Simulation summary

r2SCAN+U+rVV10 run on Mn₄SiO₄(TeO₃)Cl₂ [P2₁/m, no. 11] finished: cell volume = 439.2 Å³, number of formula units Z = 2
DFT-PBEsol run on PbHg₃Te₄ [Pm, no. 6] finished: conventional cell volume = 299.6 Å³, number of formula units Z = 1
DFT-r2SCAN run on CsSr₃Nb₈O₁₆ [P1̄, no. 2] finished: volume of the conventional unit cell = 789.0 Å³, number of atoms in the cell = 56
PBEsol+U run on Mg2ZnHgSTe3 [Pmm2] finished: unit cell volume (8 atoms) = 234.9 Å³
r2SCAN+rVV10 run on Rb₂Tl₂HgMn₅Te₈ [P2₁2₁2, no. 18] finished: cell volume (36 atoms) = 1157 Å³
r2SCAN+rVV10 run on Ba₃SiN₃ [Cmce, no. 64] finished: unit cell volume = 1431 Å³, number of atoms in the cell = 56
DFT-r2SCAN run on LiSnF₅ [C2/c, no. 15] finished: volume of the conventional unit cell = 388.6 Å³, number of formula units Z = 4
DFT-r2SCAN run on Cu₃BiTe₄ [I4/mmm, no. 139] finished: unit cell volume (16 atoms) = 390.6 Å³